DFT results

V3Cl8 (C2/m) by r2SCAN+U+rVV10 → convex hull distance ΔE_hull 9 meV per atom, calculated density 2.92 g/cm3
ordered Ga₀.₂₅Al₀.₇₅As (I-42m, no. 121) by HSE → calculated widest DOS gap near the Fermi level EF 2.113 eV, calculated HOMO-LUMO energy gap ΔEHL 2.113 eV [experimental value: Ga0.25Al0.75As (alloy, F-43m): band gap = 2.0 eV (300 K, indirect, Schottky barrier photoresponse)]
Cu₃Pd₄Mn (P4/mmm, no. 123) by PBEsol+SOC → calculated band gap 0.00 eV
Rh₄Sr₂SbAs₃ (P-4m2, no. 115) by r²SCAN → nearest-neighbour bond length d(Rh–As) 2.48 angstrom, nearest-neighbour bond length d(Rh–Sb) 2.57 angstrom, nearest-neighbour bond length d(Sr–Rh) 3.33 angstrom